Ca-Eu-Au-Bi compound CaEuAuBi in F-43m / HSE06 hybrid DFT / computed least direct gap: 0.25 eV
indium sesquitelluride (In2Te3) in C2/m / r2SCAN+rVV10 / computed least direct gap: 1.05 eV / computed band gap with spin-orbit coupling: 0.86 eV [experiment: In2Te3 (F-43m): smallest direct gap = 1.14 eV (298 K), band gap = 1.0 eV (298 K)]
rubidium disilicate (Rb2Si2O5) in C2/c / HSE06 hybrid DFT / computed least direct gap: 5.78 eV / computed band gap with spin-orbit coupling: 5.78 eV
Mg2Ga2(CN2)5 in P-1 / r2SCANh / computed least direct gap: 4.09 eV / computed band gap with spin-orbit coupling: 3.83 eV / density: 2.76 g/cm³ / energy above competing phases: 168 meV/atom